| Formula | Space group | Theory | Result |
|---|---|---|---|
| Hf₂S₃Se | P3̄m1 | HSE06+D3 | volume of the conventional unit cell 282.3 Å³; number of formula units Z 2 |
| Ni₇AlS₁₆ | R3̄ | DFT-r2SCAN | volume of the conventional unit cell (hexagonal axes, 72 atoms) 1118 Å³ |
| AsSCl | P3m1 | rVV10 | volume of the conventional unit cell (3 atoms) 69.16 Å³; volume per atom 23.05 Å³ |
| HfSi3O8 | C2/m | PET-OMAD-S+D3(BJ) (machine-learned potential) | volume of the conventional unit cell (24 atoms) 210.8 Å³ |
| fcc iridium | Fm3̄m | DFT-PBEsol | volume of the conventional unit cell (4 atoms) 56.26 Å³ |
| Sn₅Si | P3̄m1 | DFT-PBEsol | volume of the conventional unit cell 386.4 Å³; number of atoms in the cell 12 |
| MAX-phase Ti₂GaN | - | PBEsol, at 300 K with vibrations, on the crystal relaxed again in that | volume of the conventional unit cell 102.3 Å³; number of atoms in the cell 8 |
| La₂Ir₅AlB₂ | P4/mbm | DFT-r2SCAN | volume of the conventional unit cell 307.6 Å³; number of atoms in the cell 20 |
| platinum digermanide | P6/mmm | PET-OMAD-S (machine-learned potential) | volume of the conventional unit cell (Z = 1) 49.97 Å³ |
| Na₄CsI₅ | Immm | PET-MAD-S 1.6 (machine-learned potential) | volume of the conventional unit cell 772.6 Å³; number of atoms in the cell 20; volume per atom 38.63 Å³ |
| Hf₅ZrC₂N₄ | P3̄m1 | MACE-MPA-0 (machine-learned potential) | volume of the conventional unit cell 145.0 Å³; number of formula units Z 1; volume per atom 12.09 Å³ |
| DyMo₄Fe₈ | I4/mmm | DFT-r2SCAN | volume of the conventional unit cell 368.7 Å³; number of atoms in the cell 26 |
| TaNbW₂C₂ | Pm | SG4 | volume of the conventional unit cell 77.72 Å³; number of formula units Z 1; volume per atom 12.95 Å³ |
| Ba₂SiTe₄ | P2₁/m | r2SCAN+rVV10 | volume of the conventional unit cell (14 atoms) 519.1 Å³; volume per atom 37.08 Å³ |
| thallium lead iodide | Cmcm | LAK | volume of the conventional unit cell 894.5 Å³; number of formula units Z 4; volume per atom 44.73 Å³ |
| Al₃PAsSb | P3m1 | r2SCAN+D4 | volume of the conventional unit cell 286.6 Å³; number of formula units Z 2 |